r2SCAN with HSE06 band edges run on orthorhombic CaGeO3 perovskite, lithium-on-calcium substitution (Li_Ca) finished: number of unpaired electrons in the +1 charge state = 0.00, number of unpaired electrons in the 0 charge state = 1, number of unpaired electrons in the -1 charge state = 0.00
r2SCAN with HSE06 band edges run on yttrium vanadium oxide YVO4 in Cmcm, molybdenum-on-vanadium substitution (Mo_V) (remark: further charges may be stable) finished: number of unpaired electrons in the +1 charge state = 0.00, number of unpaired electrons in the 0 charge state = 1
r2SCAN+rVV10 with HSE06 band edges run on r-BS, oxygen-on-sulfur substitution (O_S) finished: number of unpaired electrons in the 0 charge state = 0.00, number of unpaired electrons in the -1 charge state = 1
r2SCAN with HSE06 band edges run on CaMg3GeN4 in Cm, vacant germanium site (Va_Ge) finished: number of unpaired electrons in the +2 charge state = 0.00, number of unpaired electrons in the 0 charge state = 0.00, number of unpaired electrons in the -3 charge state = 1, number of unpaired electrons in the -4 charge state = 0.00